Crystal  Symmetry  Functional  Result
LaPbLiCl₆  #163  r2SCAN+rVV10  average Bader charge of Li 0.92 e; average Bader charge of Pb 1.38 e; average Bader charge of La 2.13 e; average Bader charge of Cl -0.74 e
Zn₄Au₂Ag₅  #12  r2SCAN  average Bader charge of Ag -0.09 e; average Bader charge of Au -0.57 e; average Bader charge of Zn 0.39 e
Ta₂TiS₆  #12  r2SCAN+rVV10  average Bader charge of Ti 1.77 e; average Bader charge of Ta 2.03 e; average Bader charge of S -0.97 e
IrNiV₆  #200  r2SCAN  average Bader charge of V 0.66 e; average Bader charge of Ni -1.45 e; average Bader charge of Ir -2.48 e
AlNi₃Ca₂P₄  #115  r2SCAN  average Bader charge of Ca 1.39 e; average Bader charge of Ni -0.12 e; average Bader charge of Al 2.11 e; average Bader charge of P -1.13 e
Ir₂MnZr₃  #65  r2SCAN  average Bader charge of Zr 1.50 e; average Bader charge of Mn -0.60 e; average Bader charge of Ir -1.96 e
LaLi₂SbSe₄  #74  r2SCAN+rVV10  average Bader charge of Li 0.91 e; average Bader charge of La 1.82 e; average Bader charge of Sb 1.04 e; average Bader charge of Se -1.17 e
PaLiCsTe₃  #11  r2SCAN+rVV10  average Bader charge of Cs 0.79 e; average Bader charge of Li 0.87 e; average Bader charge of Pa 1.92 e; average Bader charge of Te -1.19 e
Nb₃YS₆  #193  r2SCAN  average Bader charge of Y 2.02 e; average Bader charge of Nb 1.52 e; average Bader charge of S -1.10 e
AgLuFr₂F₆  #225  r2SCAN  average Bader charge of Fr 0.93 e; average Bader charge of Ag 0.79 e; average Bader charge of Lu 2.32 e; average Bader charge of F -0.83 e
KSb₃O₄Cl₂  #38  r2SCAN  average Bader charge of K 0.84 e; average Bader charge of Sb 1.95 e; average Bader charge of O -1.29 e; average Bader charge of Cl -0.77 e
Sr4MgIn  C2/c  r2SCAN  average Bader charge of Sr 1.10 e; average Bader charge of Mg -1.71 e; average Bader charge of In -2.71 e
Ir₅RuV₆  #65  r2SCAN  average Bader charge of V 1.19 e; average Bader charge of Ru -0.78 e; average Bader charge of Ir -1.27 e
CuAgTlBr₃  #11  r2SCAN+rVV10  average Bader charge of Tl 0.67 e; average Bader charge of Ag 0.52 e; average Bader charge of Cu 0.49 e; average Bader charge of Br -0.56 e
Ga₅ZnY  #123  r2SCAN  average Bader charge of Y 1.52 e; average Bader charge of Zn -0.07 e; average Bader charge of Ga -0.29 e
Mg₃Dy  #225  r2SCAN  average Bader charge of Dy 0.50 e; average Bader charge of Mg -0.17 e
Br3Cl  P-1  r2SCAN+rVV10  average Bader charge of Br 0.08 e; average Bader charge of Cl -0.23 e
Rb2GdInO4  P-3m1  r2SCAN  average Bader charge of Rb 0.81 e; average Bader charge of Gd 2.06 e; average Bader charge of In 1.85 e; average Bader charge of O -1.38 e
ScNa₃Si₂O₇  #62  r2SCAN  average Bader charge of Na 0.89 e; average Bader charge of Sc 2.17 e; average Bader charge of Si 3.31 e; average Bader charge of O -1.64 e
CrAgSrF₆  #14  r2SCAN+U  average Bader charge of Ag 0.80 e; average Bader charge of Sr 1.76 e; average Bader charge of Cr 2.05 e; average Bader charge of F -0.77 e
Ca₁₀V₃O₂₄P₃F₂  #174  r2SCAN  average Bader charge of Ca 1.66 e; average Bader charge of V 2.22 e; average Bader charge of P 3.86 e; average Bader charge of O -1.38 e; average Bader charge of F -0.86 e
Zn₂PbCs₂Te₄  #12  r2SCAN+rVV10  average Bader charge of Cs 0.76 e; average Bader charge of Pb 0.80 e; average Bader charge of Zn 0.59 e; average Bader charge of Te -0.87 e
TiAuGaAl  Pmmm  r2SCAN  average Bader charge of Ti 1.25 e; average Bader charge of Au -1.86 e; average Bader charge of Ga -0.39 e; average Bader charge of Al 1.00 e
La3Ni2Zn9  Immm  r2SCAN  average Bader charge of La 1.37 e; average Bader charge of Ni -0.50 e; average Bader charge of Zn -0.34 e
TiZr₃  #63  r2SCAN  average Bader charge of Zr -0.09 e; average Bader charge of Ti 0.27 e
MnAu4  I4/mmm  r2SCAN  average Bader charge of Mn 1.01 e; average Bader charge of Au -0.25 e
C₁₄H₁₁ClN₄O₂S  #2  r2SCAN+rVV10  average Bader charge of C 0.22 e; average Bader charge of H 0.19 e; average Bader charge of O -1.39 e; average Bader charge of N -1.32 e; average Bader charge of S 3.12 e; average Bader charge of Cl -0.23 e
H₂I₃  #43  r2SCAN+rVV10  average Bader charge of H -0.01 e; average Bader charge of I 0.00 e
C₄HBr₂NO₂  #14  r2SCAN+rVV10  average Bader charge of C 0.75 e; average Bader charge of H 0.54 e; average Bader charge of O -1.21 e; average Bader charge of N -1.33 e; average Bader charge of Br 0.09 e
ZnPt₂Hf  #59  r2SCAN  average Bader charge of Hf 1.90 e; average Bader charge of Pt -1.13 e; average Bader charge of Zn 0.36 e
C8H9F2N3O4  P21  r2SCAN+rVV10  average Bader charge of C 0.89 e; average Bader charge of H 0.20 e; average Bader charge of O -1.18 e; average Bader charge of N -0.95 e; average Bader charge of F -0.67 e
Zr₃PN  #63  r2SCAN  average Bader charge of Zr 1.31 e; average Bader charge of P -2.01 e; average Bader charge of N -1.93 e